Ni2PbSc2 (#127) by r2SCAN → unit cell volume (Z = 2) 173.6 Å³
Sc2PtNiZn4 (Amm2) by PBEsol → unit-cell volume (16 atoms) 252.3 Å³
SnZnSe2 (P3m1) by rev-vdW-DF2 → volume of the unit cell (8 atoms) 223.4 Å³
ordered SnSi0.5Ge2.5C (#8) by PBEsol → unit cell volume (20 atoms) 389.1 Å³
CoSiSr (#129) by PET-OMat-S (machine-learned potential) → volume of the conventional unit cell 138.5 Å³, number of formula units Z 2
Ba3GeO5 (P-43m) by HSE06 → cell volume V (Z = 1) 171.8 Å³
Cr2MnTi (#216) by PBEsol → unit cell volume (Z = 4) 189.1 Å³, volume per atom 11.82 Å³
BaGaPtZn (#160) by PBEsol → unit-cell volume (hexagonal axes) 285.2 Å³, number of atoms in the cell 12
ordered In0.25Ga0.75N (#6) by HSE06 → unit cell volume (8 atoms) 98.62 Å³
BaOSrTe (#123) by PBE → unit cell volume 128.1 Å³, number of atoms in the cell 4, volume per atom 32.03 Å³
ThCo2Ge2 (I4/mmm) by r2SCAN → cell volume 167.1 Å³, number of atoms in the cell 10, volume per atom 16.71 Å³
Ag10BaLa (#47) by r2SCAN → cell volume V (12 atoms) 263.5 Å³, volume per atom 21.96 Å³
O6Pd2Ti (#58) by r²SCAN+U → cell volume V 189.9 Å³, number of atoms in the cell 18
HfMoN2 (P-6m2) by PBE → unit-cell volume 43.62 Å³, number of atoms in the cell 4
Ga6AlN7 (R3m) by r2SCAN → conventional cell volume (hexagonal axes) 472.0 Å³, number of formula units Z 3, volume per atom 11.24 Å³
In2Al3Sb5 (I-4m2) by r2SCAN → unit-cell volume 633.4 Å³, number of atoms in the cell 20
TiAg2Al5 (Pmma) by r2SCAN → unit cell volume (Z = 2) 256.0 Å³
SrCaB12 (Fm-3m) by r2SCAN → volume of the conventional unit cell 577.4 Å³, number of formula units Z 4
GeO4Sn (#88) by PBE → unit cell volume 259.0 Å³, number of formula units Z 4
Al2As2In2PSb (#6) by PBEsol → volume of the conventional unit cell 209.3 Å³, number of formula units Z 1
AsP2Y4 (#166) by r²SCAN+rVV10 → unit cell volume (hexagonal axes) 534.7 Å³, number of atoms in the cell 21
C2HfVW (#160) by PBEsol → volume of the unit cell (hexagonal axes) 176.9 Å³, number of atoms in the cell 15
AlGaInSb3 (#8) by r2SCAN → unit cell volume (12 atoms) 373.0 Å³, volume per atom 31.08 Å³
Al4LaNi2Sc (#38) by PBEsol → unit cell volume 275.7 Å³, number of formula units Z 2
CaGe2O7Pu (#5) by r2SCAN → unit cell volume 318.3 Å³, number of atoms in the cell 22, volume per atom 14.47 Å³
CGa2O (#115) by PBEsol → unit cell volume (Z = 1) 48.40 Å³, volume per atom 12.10 Å³
BaTe3 (#63) by r²SCAN+rVV10 → unit cell volume (16 atoms) 575.0 Å³
Bi4CsHf3Te (#191) by r2SCAN → unit cell volume (Z = 1) 305.0 Å³, volume per atom 33.89 Å³
Bi2CsRbSr2 (#99) by PBEsol → unit-cell volume 284.8 Å³, number of formula units Z 1
B7Mg (#74) by HSE06 → unit cell volume 499.8 Å³, number of atoms in the cell 64, volume per atom 7.810 Å³
GaNaTe2 (#160) by optB88-vdW → unit cell volume (hexagonal axes, 12 atoms) 397.1 Å³
CaGe4O9 (#150) by r2SCAN → conventional cell volume 514.5 Å³, number of formula units Z 3